DFT results

Calculations on Ca2PtN2 (I4/mmm, tetragonal) with r2SCAN yield a net magnetic moment of 0.0 μB per atom.
With r2SCAN, we obtain for Cs3Mn2H9 (P63/mmc, hexagonal) a field gradient Vzz (Mn) of -0.52 ×10²¹ V/m², a field gradient's asymmetry (Mn) of 0.02, a quadrupole coupling size (Mn) of 4.13 MHz and a highest NQR line (Mn) of 1.24 MHz.
Calculations on Sr2FeTaO6 (P21/c, monoclinic) (T/K = 300) with r²SCAN+U yield a lattice thermal conductivity of 3.3 W/(m K), an isotopically pure lattice thermal conductivity of 3.3 W/(m K), a lattice thermal conductivity in 100 nm grains of 2.9 W/(m K), a lattice thermal diffusivity of 1.2 mm²/s, an isochoric heat capacity of 2.67 MJ/(m³ K) and a heat capacity weighted anharmonic linewidth percent of frequency of 3.3.
Calculations on Mn2Pd5Au5 (C2/m) with r2SCAN yield a net magnetic moment of 0.8 μB per atom.